DFT results

formula  symmetry  method  result
AgGaS2  P3m1  DFT (r2SCAN)  volume of the conventional unit cell 75.68 Å³; number of formula units Z 1
NbRhSn  F-43m  OFR2  conventional cell volume (12 atoms) 230.9 Å³; volume per atom 19.24 Å³
Na2HgO2  I4/mmm  PET-MAD-S 1.6+D3(BJ) (machine-learned potential)  volume of the conventional unit cell (Z = 2) 148.7 Å³
Nd2O3  P-3m1  rigid-ion Morse (force field)  unit cell volume 78.42 Å³; number of formula units Z 1